{"compound": "BiBr2F", "space_group": "Immm", "method": "the RPA on parting layers (on PBEsol's orbitals, with r2SCAN+D4's spacing and relaxation)", "RPA exfoliation energy [meV Å⁻²]": 11.2}